First-principles data

Q: What does r²SCAN give for tetragonal TbPt2Si2 (I4/mmm, No. 139)?
A: The bare intraband plasma frequency ħω_p is 5.26 eV, the lowest principal unscreened plasma frequency is 4.82 eV, the plasmonic FOM (−Re ε/Im ε) at 633 nm is 0.25, the αs (opaque sample) is 40 %, the T_lum (film thickness 10 nm) is 35 % and the mean imaginary dielectric constant ε₂ due to interband transitions at wavelengths of 800 to 2500 nm is 30.

Q: What does HSE give for tetragonal K3MgBr5 (I4/mcm, No. 140)?
A: The theoretical VBM–CBM gap is 4.8 eV.

Task: estimate the HSE06 + spin-orbit coupling result for hole carriers in tetragonal Ag2MgTiSe4 (I-4, No. 82).
Answer: Seebeck coefficient α for a doping density of 1e+18/cm³ at room temperature 600 μV/K, Seebeck coefficient α for a doping density of 1e+19/cm³ at room temperature 404 μV/K, Seebeck coefficient α for a doping density of 1e+20/cm³ at room temperature 223 μV/K and Seebeck coefficient α for a doping density of 1e+21/cm³ at room temperature 88 μV/K

Q: What does r²SCAN give for monoclinic KNa3Al4Ge4O16 (P21, No. 4)?
A: The Ge 4p orbital occupancy per atom is 1.0, the DOS-weighted average of E − E_VBM over occupied Ge 4p states is -3.62 eV, the O 2p orbital occupancy per atom is 5.2 and the DOS-weighted average of E − E_VBM over occupied O 2p states is -1.80 eV.

Task: estimate the GGA-PBEsol result for monoclinic Ba2SrMgS4 (P2/m, No. 10).
Answer: compression modulus 52 GPa

Task: estimate the r2SCAN+rVV10 result for Ba0.45Te0.55O1.55 glass (remark: a learned potential made the glass; this method failed its lab check; its conductivities tend to be low).
Answer: vibrational thermal conductivity at 600 K in the Allen–Feldman model 0.403 W/mK

Q: What does r²SCAN give for Sr2Sb2O7 weberite?
A: The average Bader volume per Sr atom is 16.4 Å³, the average Bader volume per Sb atom is 9.1 Å³ and the average Bader volume per O atom is 14.2 Å³.

Task: estimate the r²SCAN result for hexagonal TiMoAs (P-62m, No. 189).
Answer: mean Bader charge on titanium atoms 1.33 e, mean Bader charge on molybdenum atoms -0.06 e and mean Bader charge on arsenic atoms -1.27 e

Q: What does HSE give for rhombohedral ordered Cd0.5Zn0.5Te(11-20) surface (R3m, No. 160) (CdZnTe2 termination above CdZnTe2, from the bulk band edges)?
A: The surface IP is 5.6 eV.

Q: What does r²SCAN give for Mg3PN (Pm-3m)?
A: The bandgap pressure coefficient αP is -5.8 meV/GPa, the theoretical band gap volume deformation potential is 0.58 eV, the theoretical volume deformation potential of the minimum direct band gap is 0.58 eV and the bulk modulus is 100 GPa.

Q: What does r²SCAN give for Ca2Mg(CO3)3 (P31c)?
A: The bandgap pressure coefficient αP is 0.8 meV/GPa, the theoretical band gap volume deformation potential is -0.07 eV, the theoretical volume deformation potential of the minimum direct band gap is -0.23 eV and the bulk modulus is 89.9 GPa.

Q: What does r²SCAN give for monoclinic Au2Ga2Se3S (C2, No. 5) (at 300 K)?
A: The κph ∥ a is 0.94 W/mK, the lattice thermal conductivity along the b axis is 0.94 W/mK and the lattice part of the thermal conductivity along c is 0.58 W/mK.